Simulation summary

At the r2SCAN meta-GGA level, AgNiF$_3$ [#148] shows a volume of the unit cell (hexagonal axes, Z = 6) of 401.4 Å³.
According to r2SCAN meta-GGA, Ba2ZnGe [Amm2] has a volume of the unit cell (8 atoms) of 274.9 Å³ and a volume per atom of 34.37 Å³.
At the r2SCAN meta-GGA level, Y$_5$ZrPt$_6$ [#71] shows a volume of the unit cell (24 atoms) of 499.4 Å³.
At the r2SCAN+rVV10 level, LaNiC2 [Amm2] shows a volume of the unit cell of 110.2 Å³ and a number of formula units Z of 2.